r2SCAN+D3(BJ) predicts that HfZr2Se3Te2S (Cm, No. 8) has a cell volume of 495.2 Å³, a number of atoms in the cell of 18 and a volume per atom of 27.51 Å³.

r²SCAN gives NaZnCo2O4 (Imma) a cell volume (Z = 4) of 300.8 Å³.

r²SCAN gives Y2AlTeSeBr3Cl2 (C2, No. 5) a unit-cell volume of 1356 Å³ and a number of formula units Z of 4.

PET-OMAD-S (machine-learned potential) predicts that zinc-blende SiGe has a volume of the conventional unit cell of 169.6 Å³, a number of formula units Z of 4 and a volume per atom of 21.20 Å³.

r²SCAN predicts that SrRuO3 (Cmcm) has a cell volume of 243.0 Å³ and a number of formula units Z of 4.

r2SCAN+rVV10 gives Zr2Si (dizirconium silicide) (I4/mcm, No. 140) a conventional cell volume (12 atoms) of 231.1 Å³.

PET-OMat-S (machine-learned potential) predicts that TiRhCu (C2/c, No. 15) has a conventional cell volume of 169.3 Å³ and a number of atoms in the cell of 12.

r²SCAN gives Ba2CrNbS6 (C2/m, No. 12) a cell volume (40 atoms) of 923.2 Å³.

GGA-PBEsol gives zinc-blende stannous sulfide a unit cell volume of 264.1 Å³ and a number of atoms in the cell of 8.

GGA-PBE gives GaSn (P6_3/mmc, No. 194) a unit cell volume of 100.1 Å³, a number of atoms in the cell of 4 and a volume per atom of 25.02 Å³.

GGA-PBE gives LiBiSe2 (R-3m, No. 166) a conventional cell volume (hexagonal axes, Z = 3) of 294.8 Å³.

GGA-PBEsol gives In4GaSb2As3 (Cm, No. 8) a volume of the conventional unit cell of 589.8 Å³ and a number of formula units Z of 2.

PBE+D3 gives hexagonal WC (P-6m2) a unit cell volume (Z = 1) of 20.66 Å³.

DFT-LDA predicts that NaAs3O4Br2 (Amm2, No. 38) has a conventional cell volume (20 atoms) of 301.6 Å³.

GGA-PBEsol predicts that Ba2NdSbO6 (R-3) has a unit cell volume (hexagonal axes, Z = 3) of 466.3 Å³ and a volume per atom of 15.54 Å³.

optB86b-vdW predicts that LuBr3 (R-3) has a cell volume V (hexagonal axes, Z = 6) of 781.0 Å³.

EAM (force field) predicts that Ti5Cu2Ni (I4/mmm, No. 139) has a conventional cell volume (Z = 2) of 247.1 Å³.

GGA-PBEsol predicts that BaGe7As12 (R-3, No. 148) has a unit-cell volume (hexagonal axes) of 1424 Å³, a number of atoms in the cell of 60 and a volume per atom of 23.73 Å³.

GGA-PBE predicts that Cs2RbYF6 (Fm-3m, No. 225) has a unit-cell volume (40 atoms) of 943.6 Å³.

r²SCAN gives NaAsTeO6 (P-31c, No. 163) a unit-cell volume of 223.2 Å³ and a number of atoms in the cell of 18.

HSE gives FeCo2Ga (Fm-3m, No. 225) a unit-cell volume of 195.6 Å³ and a number of formula units Z of 4.

DFT-LDA gives LaLuO3 (lanthanum lutetium oxide) (P3m1, No. 156) a unit-cell volume (Z = 1) of 69.47 Å³.

MACE-MPA-0 (machine-learned potential) gives NiCrSb2 (P6_3/mmc, No. 194) (remark: not the ground state) a volume of the unit cell of 159.2 Å³, a number of formula units Z of 2 and a volume per atom of 19.89 Å³.

PET-OMAD-S (machine-learned potential) gives 8H-carborundum (P6_3mc, No. 186) a cell volume V (16 atoms) of 165.6 Å³.

HSE12s gives TiMoSi4 (F222, No. 22) a volume of the unit cell (Z = 4) of 323.2 Å³.

r²SCAN predicts that Mg3TiWN5 (Cm, No. 8) has a volume of the unit cell (Z = 2) of 198.6 Å³ and a volume per atom of 9.930 Å³.

optB88-vdW gives Sc2AgF8 (C2/m, No. 12) a unit cell volume of 281.9 Å³ and a number of formula units Z of 2.

r²SCAN predicts that BaIrGa3 (Imma, No. 74) has a volume of the conventional unit cell of 444.2 Å³ and a number of atoms in the cell of 20.

r²SCAN predicts that Ni8Si8HTe8 (R3m, No. 160) has a cell volume (hexagonal axes) of 1494 Å³ and a number of atoms in the cell of 75.

HSE gives WRuGe (F-43m, No. 216) a unit cell volume (Z = 4) of 199.0 Å³ and a volume per atom of 16.58 Å³.

GGA-PBE gives Al2PSb (R3m, No. 160) a unit cell volume (hexagonal axes, 12 atoms) of 303.3 Å³ and a volume per atom of 25.27 Å³.

HSE gives Ba5SrO6 (C2/m, No. 12) a volume of the conventional unit cell of 491.1 Å³ and a number of formula units Z of 2.